Simulation summary

1. Ba3In3Al2 (Cmcm): r2SCAN permittivity at 633 nm (ε1) 2.9, permittivity at 633 nm (ε2) 24
2. Cu3TiTe4 (P-43m): r2SCAN+rVV10 permittivity at 633 nm (ε1) 17, permittivity at 633 nm (ε2) 7.4
3. SrMg2Au3 (Cmcm): r2SCAN permittivity at 633 nm (ε1) -10, permittivity at 633 nm (ε2) 14
4. MgPt12In3 (P4/mmm): r2SCAN permittivity at 633 nm (ε1) 3.2, permittivity at 633 nm (ε2) 40
5. Sr2MgZn3Ga4 (P-4m2): r2SCAN permittivity at 633 nm (ε1) -4.3, permittivity at 633 nm (ε2) 13
6. MgAg2Au8 (C2/m): r2SCAN permittivity at 633 nm (ε1) -16, permittivity at 633 nm (ε2) 4.3
7. CaAuGaAl (Amm2): r2SCAN permittivity at 633 nm (ε1) -0.95, permittivity at 633 nm (ε2) 25
8. ordered In3.5Ga1.5Sn (P2/m): r2SCAN permittivity at 633 nm (ε1) -28, permittivity at 633 nm (ε2) 27
9. YFe4Ga (F-43m): r2SCAN permittivity at 633 nm (ε1) 3.6, permittivity at 633 nm (ε2) 21
10. Nb14RhIr (Cmmm): r2SCAN permittivity at 633 nm (ε1) -12, permittivity at 633 nm (ε2) 28
11. SrCaSn (P63/mmc): r2SCAN permittivity at 633 nm (ε1) 14, permittivity at 633 nm (ε2) 22
12. Ca3AgSn (Cmcm): r2SCAN permittivity at 633 nm (ε1) -8.2, permittivity at 633 nm (ε2) 12
13. Sc2Cu2Si3 (Cmcm): r2SCAN permittivity at 633 nm (ε1) 6.0, permittivity at 633 nm (ε2) 23
14. CaYPtCu (Amm2): r2SCAN permittivity at 633 nm (ε1) -6.0, permittivity at 633 nm (ε2) 14
15. NpAl3 (Pm-3m): r2SCAN permittivity at 633 nm (ε1) 4.8, permittivity at 633 nm (ε2) 24
16. Tl2AgAuTe2 (P-6m2): r2SCAN+rVV10 permittivity at 633 nm (ε1) 18, permittivity at 633 nm (ε2) 8.4
17. EuYRh2B2N2 (P4mm): r2SCAN permittivity at 633 nm (ε1) 4.5, permittivity at 633 nm (ε2) 11
18. Pd7Cu2Ag3 (Fmmm): r2SCAN permittivity at 633 nm (ε1) -9.5, permittivity at 633 nm (ε2) 17
19. Zr2NiGa3 (Cm): r2SCAN permittivity at 633 nm (ε1) 5.3, permittivity at 633 nm (ε2) 17
20. Sr2IrSn6 (Amm2): r2SCAN permittivity at 633 nm (ε1) -1.2, permittivity at 633 nm (ε2) 14
21. LaMgPdSn2 (I-4m2): r2SCAN permittivity at 633 nm (ε1) 1.9, permittivity at 633 nm (ε2) 18
22. Ni3InAs (Pbcm): r2SCAN permittivity at 633 nm (ε1) -3.4, permittivity at 633 nm (ε2) 15
23. MgRu6Si5 (Immm): r2SCAN permittivity at 633 nm (ε1) 9.3, permittivity at 633 nm (ε2) 7.0
24. Ba2Zr2O5 (P4/mmm): r2SCAN permittivity at 633 nm (ε1) 2.6, permittivity at 633 nm (ε2) 2.3
25. HgSb2 (I41/amd): r2SCAN+rVV10 permittivity at 633 nm (ε1) -26, permittivity at 633 nm (ε2) 28
26. Ni3PdO (Pm-3m): r2SCAN permittivity at 633 nm (ε1) 0.53, permittivity at 633 nm (ε2) 20
27. Os2B3 (P63/mmc): r2SCAN permittivity at 633 nm (ε1) 7.8, permittivity at 633 nm (ε2) 10
28. BaAgIn3 (Cmcm): r2SCAN permittivity at 633 nm (ε1) -4.5, permittivity at 633 nm (ε2) 14
29. Ba2ZnSn (P21/m): r2SCAN permittivity at 633 nm (ε1) 2.9, permittivity at 633 nm (ε2) 13
30. HgCd5O6 (C2/m): r2SCAN permittivity at 633 nm (ε1) 7.3, permittivity at 633 nm (ε2) 2.5
31. RhPdCu6 (P4/mmm): r2SCAN permittivity at 633 nm (ε1) -8.9, permittivity at 633 nm (ε2) 19
32. Ce2YRu2 (C2/c): r2SCAN permittivity at 633 nm (ε1) 6.0, permittivity at 633 nm (ε2) 23